1. Sr4Te3 (Pm-3m): Meep, on r²SCAN with the gap of HSE06 contrast of the mask's dense lines 97.4 %, mask's difference in best focus between two pitches 5.7 nm
2. AlPd2La2 (C2/c): Meep, on r²SCAN contrast of the mask's dense lines 93.3 %, mask's difference in best focus between two pitches 12.5 nm